{"formula": "Bi2Se2Te", "sg": "#160", "case": "ultrathin sheet, 3 ML", "xc": "PET-OMat-S+D3(BJ) (machine-learned potential)", "cleavage energy [J m⁻²]": 0.39}